Calculated properties

formula	symmetry	system	method	remark	result
Rb3Mo2Cl9	P63/mmc	-	r²SCAN+U+rVV10	-	electron effective mass in the ab plane 2.2 m_e; conduction-band effective mass along c 30 m_e
europium(II) tetraborate	No. 31	-	r²SCAN	-	max. phonon frequency 1342 cm^-1; highest longitudinal-optic mode frequency at the Brillouin zone centre 1342 cm^-1; first moment of the normalized phonon density of states 640 cm^-1; equivalent Debye temperature for the first phonon frequency moment 1228 K; largest phonon band gap 0 cm^-1; E$_{ZPE}$ 119.0 meV/atom
ZnPt$_{4}$Pd$_{4}$	No. 139	-	r²SCAN	-	product of resistivity and electron mean free path along the least favourable axis 7.66 ×10⁻¹⁶ Ω m²
IrPO$_{4}$	No. 74	-	r²SCAN	-	dimensionless Fröhlich parameter α (holes) 1.80; large-polaron binding energy E$_{p}$ (holes) 164.6 meV; ⟨ħω_LO⟩ 90 meV
Ta$_{3}$Te$_{2}$	No. 139	-	first-order quasi-harmonic phonons in HSE06+D3 (with r²SCAN's k-mesh correction)	-	B$_{Reuss}$ at 300 K from HSE06 85.6 GPa; V(300 K) from first-order QHA with HSE06 20.70 Å^3/atom; absolute ratio of negative- to positive-Grüneisen mode contributions to thermal expansion at 300 K (HSE06) 0.00 %
MoGeO$_{2}$	No. 166	-	r²SCAN	without LO-TO splitting	highest phonon wavenumber at q = 0 (without LO–TO splitting) 595 cm^-1
Co$_{2}$Ge$_{3}$O$_{8}$	No. 12	-	r²SCAN+U	-	elastic tensor component C$_{46}$ -12.8 GPa
Mo$_{2}$AsTe$_{4}$	No. 166	temperature: 300	r²SCAN+rVV10	-	isotropic average of the lattice thermal conductivity tensor at 300 K without isotopic disorder (phonon Boltzmann equation, r2SCAN meta-GGA) 19.96 W/m-K; four-phonon (4ph) share of scattering among the phonons responsible for heat transport at 300 K from the Peierls–Boltzmann equation in r2SCAN 5.3 %; mean free path above which phonons carry half of the heat at 300 K (Boltzmann transport, r²SCAN) 102.7 nm
Ta$_{2}$K$_{3}$AsO$_{9}$	No. 164	-	MACE-MPA-0 (machine-learned potential)	-	E$_{form}$ -2.34 eV atom⁻¹
PdBi$_{2}$Li$_{8}$O$_{10}$	No. 12	-	r²SCAN	-	energy above the convex hull 0.0 meV/atom; E$_{coh}$ 4.02 eV atom⁻¹; ρ 5.68 g/cm^3; formation energy with SOC -1.606 eV atom⁻¹
ReZr$_{8}$ (311) surface	No. 12	-	r²SCAN	-	surface energy 1.76 J/m^2
Mn$_{4}$ZrSc	No. 216	-	r²SCAN	metallic, and in good metals electrons carry most of the heat	B/G 0.97; compressional wave velocity 5.41 km/s; speed of sound (transverse waves) 3.57 km/s; v$_{m}$ 3.90 km/s; Debye temperature 457 K; minimum lattice contribution to the thermal conductivity 1.1 W/m-K
CsFeMoO5	Pnma	-	r²SCAN+U	-	cell volume per atom 21.2 Å^3/atom
SnCdNa$_{2}$Cl$_{6}$	No. 146	-	HSE	-	E$_{form}$ -1.44 eV atom⁻¹
Pb$_{3}$K$_{2}$F$_{8}$	No. 12	-	r²SCAN	-	energy above the convex hull 90 meV/atom; E$_{coh}$ 3.91 eV atom⁻¹; ρ 4.95 g/cm^3; formation energy with SOC -2.503 eV atom⁻¹
MnCaLi$_{3}$N$_{3}$	No. 148	-	r²SCAN	-	B/G 1.31; compressional wave velocity 7.88 km/s; speed of sound (transverse waves) 4.85 km/s; v$_{m}$ 5.35 km/s; Debye temperature 720 K; minimum lattice contribution to the thermal conductivity 2.0 W/m-K
calcium chromate(VI)	No. 141	missing Cr atom	r²SCAN with HSE06 band edges	-	number of unpaired spins in charge state +2 0.00; number of unpaired spins in charge state +1 1; number of unpaired spins in charge state 0 0.00
Cd3BiBr2Cl	Pm	-	PET-OMAD-S (machine-learned potential)	-	lowest zone-center optical phonon frequency (negative if imaginary) 17.58 cm^-1
MgCd3S4	P-4m2	-	HSE	-	calculated minimum direct band gap 2.601 eV
Al$_{2}$Ir$_{2}$Si	No. 164	-	r²SCAN	-	Ir 5d PDOS at E$_{F}$ (states/eV/Ir atom) 0.41; Al 3p PDOS at E$_{F}$ (states/eV/Al atom) 0.20; Si 3p PDOS at E$_{F}$ (states/eV/Si atom) 0.22
Ga$_{2}$In$_{4}$N$_{5}$As	No. 156	-	PET-OMat-S (machine-learned potential)	-	E$_{form}$ 0.02 eV atom⁻¹
Li$_{2}$HF	No. 12	-	GGA-PBEsol	-	direction-averaged optical dielectric constant 2.790; isotropically averaged refractive index n(λ → ∞) 1.670
AlYSe$_{3}$	No. 8	-	r²SCAN+rVV10	-	in-plane electron mass 0.50 m_e; conduction-band density-of-states effective mass 2.6 m_e; electron effective density of states (Nc) at 300 K 1.1e+20 per cm³; energy offset of the second conduction band from the first 0.81 eV; hole eff. mass 0.83 m_e; in-plane effective mass of holes 3.5 m_e
Cd$_{3}$Ag$_{2}$Mg$_{3}$	No. 189	-	r²SCAN	-	calculated bandgap 0.00 eV
Ga$_{2}$ZnBa	No. 63	-	GGA-PBEsol	-	N(E) within ~0.2 eV of E$_{F}$ 0.216 states/eV per atom
ScRbO$_{2}$	No. 166	-	r²SCAN	-	ρ 4.60 g/cm^3; decomposition energy (negative if stable) -24 meV/atom; E$_{coh}$ 5.55 eV atom⁻¹
BaGaTaO5	C2/c	electrons	HSE06+SOC	-	highest power factor normalised by the relaxation time at 300 K 6.4 ×10¹⁰ W/(m K² s); highest power factor normalised by the relaxation time at 600 K 17 ×10¹⁰ W/(m K² s); highest power factor normalised by the relaxation time at 900 K 29 ×10¹⁰ W/(m K² s)
Ag$_{4}$Ni$_{5}$	No. 139	-	r²SCAN	-	total magnetic moment per atom 0.32 μ_B/atom
Pt$_{8}$W	No. 139	-	r²SCAN	-	volume-normalised absorption cross-section of a small spherical particle in water over 400–700 nm 8.3 μm²/μm³; volume-normalised absorption cross-section of a small spherical particle in water over 700–1350 nm 2.6 μm²/μm³
amorphous Ta87Nb13 oxide	-	-	r²SCAN with HSE06's shift	a learned potential made the glass	calculated band gap energy by the Tauc method 4.517 eV; index of refraction (n) for 633 nm light 2.131
FeCo2Pt5	Cmmm	-	SOGGA	-	N(E) within ~0.4 eV of E$_{F}$ 1.173 states/eV per atom; spin polarization around the Fermi energy -44.72 %; maximum local spin moment 3.054 Bohr magnetons
Ru$_{4}$Zr$_{5}$Sc	No. 123	-	r²SCAN	metallic, and in good metals electrons carry most of the heat	B/G 1.96; compressional wave velocity 5.22 km/s; speed of sound (transverse waves) 2.88 km/s; v$_{m}$ 3.21 km/s; Debye temperature 360 K; minimum lattice contribution to the thermal conductivity 0.87 W/m-K